{"formula": "C4H4CaO6", "sg": "C2/c", "case": "Cl on O's site, site 8f at 0.1 0.46 0.8", "xc": "HSE06", "transition level above valence band (+1/0) [eV]": 3.97, "transition level below conduction band (+1/0) [eV]": 2.34}
{"formula": "GeI6K2O18", "sg": "No. 148", "case": "gallium replacing germanium (Ga_{Ge})", "xc": "r2SCAN with HSE06 band edges", "transition level above valence band (0/-1) [eV]": 0.87, "transition level below conduction band (0/-1) [eV]": 3.65}